DFT results

triclinic ScInSiGeO₇ [P1] by PBE -> conventional cell volume 139.1 Å³, number of formula units Z 1